PBEsol gives NbCoB3 (Cmcm, orthorhombic) a net moment of 0.00 μB/formula unit.